Computed values

Task: estimate the SOGGA11 result for GaAlBAs₃ in #156.
Answer: unit-cell volume 118.1 Å³ and number of formula units Z 1

Q: What does HISS give for GeSi₅C₆ in #25?
A: The unit-cell volume is 124.5 Å³ and the number of atoms in the cell is 12.

Q: What does vdW-DF3-opt2 give for HgAlSBr in #156?
A: The unit-cell volume is 109.3 Å³ and the number of formula units Z is 1.

Task: estimate the r2SCAN result for Be₃Sc₂Th₃O₁₂ in #230.
Answer: unit-cell volume 1869 Å³ and number of formula units Z 8

Q: What does PBE give for Cs2TeO3 in P-3m1?
A: The unit-cell volume is 340.3 Å³ and the number of formula units Z is 2.

Q: What does r2SCAN give for Rb₂TlAlO₄ in #82?
A: The unit-cell volume (16 atoms) is 283.5 Å³ and the volume per atom is 17.72 Å³.

Task: estimate the r2SCAN result for Sr₂ZnMoN₄ in #59.
Answer: unit-cell volume (Z = 2) 251.8 Å³

Q: What does SCAN give for delafossite PtCoO₂?
A: The unit-cell volume (hexagonal axes) is 121.6 Å³, the number of atoms in the cell is 12 and the volume per atom is 10.13 Å³.

Task: estimate the r2SCAN result for TaCo3 in P63/mmc.
Answer: unit-cell volume 95.36 Å³ and number of atoms in the cell 8

Q: What does PBE give for Ir₂CoNi₅Si₈ in #6?
A: The unit-cell volume is 205.2 Å³ and the number of atoms in the cell is 16.

Task: estimate the r²SCAN+SOC result for Ti₂WC₂Si in #156.
Answer: unit-cell volume (Z = 2) 143.3 Å³

Task: estimate the PBEsol result for Ba₂Au₃Pb in #25.
Answer: unit-cell volume (Z = 1) 171.6 Å³

Task: estimate the HSE06 result for TiPdAu in #107.
Answer: unit-cell volume (Z = 2) 95.16 Å³ and volume per atom 15.86 Å³

Q: What does PBEsol give for Au3Pd in Pmmn?
A: The unit-cell volume is 130.8 Å³ and the number of formula units Z is 2.

Q: What does PBE give for L12 PdNi₃?
A: The unit-cell volume is 48.39 Å³ and the number of atoms in the cell is 4.

Q: What does r2SCAN give for rock-salt MnO?
A: The unit-cell volume is 86.00 Å³, the number of formula units Z is 4 and the volume per atom is 10.75 Å³.